[HSE06 hybrid DFT] trigonal Sr2CaO3 [P-3m1, #164], ε_biax = +1% in the (0001) plane: calculated smallest direct gap = 5.038 eV